* N2 Nb1 Ti3 in Imma: SevenNet-l3i5 (machine-learned potential) unit cell volume (24 atoms) 305.3 Å³, volume per atom 12.72 Å³
* chalcopyrite cadmium germanium phosphide: LDA unit cell volume (Z = 4) 349.0 Å³
* HfTiO4 in P21: PBEsol unit cell volume (12 atoms) 125.9 Å³
* Li1 Te2 Y1 in P-3m1: PET-OMat-S (machine-learned potential) unit cell volume (Z = 1) 115.0 Å³
* Cs1 Li2 Sb1 in Pmmn: PBEsol unit cell volume (8 atoms) 246.2 Å³, volume per atom 30.78 Å³
* GdY2Zn6Al6 in Fmmm: HSE06 unit cell volume (60 atoms) 1115 Å³
* La1 Mg2 Y1 in Fm-3m: r2SCAN unit cell volume (16 atoms) 472.4 Å³
* Br5 Cs1 Ni1 Rb1 in Imm2: HSE06 unit cell volume 603.9 Å³, number of atoms in the cell 16
* Rh2 Y3 in P4/mbm: PBEsol unit cell volume (Z = 2) 220.5 Å³
* Hf1 O8 Ta3 in P4/mmm: PBE unit cell volume (Z = 1) 127.1 Å³
* Fe3VO6 in Pc: r²SCAN+U unit cell volume (Z = 2) 203.0 Å³
* A15 triniobium tin: PET-MAD-S 1.6 (machine-learned potential) unit cell volume (8 atoms) 150.2 Å³, volume per atom 18.78 Å³
* AlB2N3 in P3m1: PBEsol unit cell volume 44.27 Å³, number of formula units Z 1
* Ag2 Al1 Ga1 Se4 in I-4: PBEsol unit cell volume 387.0 Å³, number of formula units Z 2
* Cl4 Ga1 In2 Na1 in P2/m: LDA unit cell volume (Z = 1) 202.6 Å³
* As1 N3 Nb2 Ta2 in Pmm2: HSE06 unit cell volume (8 atoms) 97.91 Å³
* S1 Se2 in P41212: r2SCAN unit cell volume (Z = 4) 320.2 Å³
* La2 Na1 P1 S2 in P63/mmc: r2SCAN unit cell volume 322.8 Å³, number of formula units Z 2, volume per atom 26.90 Å³
* Br4 C1 Cd4 in I4/mmm: PBE unit cell volume (Z = 2) 405.5 Å³
* lead(II) hydroxide (Pb(OH)2) in Cc: r²SCAN+rVV10 unit cell volume (20 atoms) 233.8 Å³
* Au3 Lu1 Pt1 Zr1 in Cm: SevenNet-l3i5 (machine-learned potential) unit cell volume (12 atoms) 233.7 Å³
* Pt3InAs5 in P21/c: r²SCAN+rVV10 unit cell volume 674.3 Å³, number of formula units Z 4
* N3 Sc2 Y1 in Immm: PET-OMat-S (machine-learned potential) unit cell volume (12 atoms) 151.5 Å³, volume per atom 12.63 Å³
* Ga3 In2 N7 Sc2 in R3m: PET-OMat-S (machine-learned potential) unit cell volume (hexagonal axes, 42 atoms) 471.1 Å³
* B3 Fe1 Mn1 in Cmcm: r2SCAN unit cell volume (20 atoms) 155.2 Å³
* Zr2TiAg3Zn3In3 in Cmm2: r2SCAN unit cell volume 440.0 Å³, number of formula units Z 2
* Bi1 S3 Sb1 in Pnma: r²SCAN+rVV10 unit cell volume 500.2 Å³, number of atoms in the cell 20
* Bi3 K1 Mg3 Zn1 in R3m: PET-OMat-S (machine-learned potential) unit cell volume (hexagonal axes) 777.6 Å³, number of formula units Z 3, volume per atom 32.40 Å³
* C3 Hf1 Nb2 in Immm: PBEsol unit cell volume 136.3 Å³, number of formula units Z 2
* Al7 Ca6 F1 O16 in I-42d: r2SCAN unit cell volume (120 atoms) 1709 Å³
* Mg34 Si1 Te36 in P-4m2: r²SCAN+rVV10 unit cell volume (71 atoms) 2370 Å³
* Hf1 Mo2 Nb1 in Pm: LDA unit cell volume (4 atoms) 66.54 Å³